DFT results

When Ra$_2$SO in No. 44 is calculated with DFT (r2SCAN), the unit cell volume is 481.3 Å³, the number of formula units Z is 4 and the volume per atom is 30.08 Å³.

When LiZr$_3$O$_6$ in No. 8 is calculated with DFT (r2SCAN), the unit cell volume is 251.4 Å³ and the number of atoms in the cell is 20.

We ran DFT (PBE) on CeIrAl$_4$Si$_2$ in No. 123 and found that its unit cell volume is 144.1 Å³ and its number of atoms in the cell is 8.

When B1 lead sulphide is calculated with r2SCAN+rVV10, the unit cell volume (8 atoms) is 209.8 Å³ and the volume per atom is 26.22 Å³.

We ran PET-OMat-S (machine-learned potential) on Fe$_2$PtNi$_5$ in No. 47 and found that its unit cell volume is 93.82 Å³ and its number of formula units Z is 1.

We ran r2SCAN+rVV10 on Zr$_6$Pd$_7$Al$_{16}$ in No. 225 and found that its unit cell volume (Z = 4) is 1880 Å³.

We ran PET-OMat-S (machine-learned potential) on In3Al2P5 in I-4m2 and found that its unit cell volume (20 atoms) is 480.4 Å³.

We ran r2SCANh on In$_8$Al$_{23}$BiP$_{32}$ in No. 111 and found that its unit cell volume (Z = 1) is 1405 Å³.

When LaAuBi2 in P4/nmm is calculated with DFT (r2SCAN), the unit cell volume (Z = 2) is 225.4 Å³.

When ordered AlP$_{0.5}$Sb$_{0.5}$ in No. 160 is calculated with DFT (PBEsol), the unit cell volume (hexagonal axes) is 295.5 Å³ and the number of atoms in the cell is 12.

We ran hybrid DFT (HSE06) on Al$_2$SeS$_2$ in No. 109 and found that its unit cell volume is 493.2 Å³ and its number of atoms in the cell is 20.

We ran hybrid DFT (HSE06) on Pb$_2$HgS$_2$I$_2$ in No. 12 and found that its unit cell volume (14 atoms) is 478.0 Å³ and its volume per atom is 34.14 Å³.

We ran r2SCAN+U on TlMnCr$_2$O$_8$ in No. 12 and found that its unit cell volume (24 atoms) is 375.6 Å³.

We ran DFT (r2SCAN) on Zr$_3$Re$_2$Ga in No. 164 and found that its unit cell volume (6 atoms) is 108.7 Å³ and its volume per atom is 18.12 Å³.

When Li2MnN2 in P-3m1 is calculated with DFT (r2SCAN), the unit cell volume (5 atoms) is 41.15 Å³.

We ran DFT (r2SCAN) on Co$_2$CrGa Heusler alloy and found that its unit cell volume is 182.6 Å³ and its number of formula units Z is 4.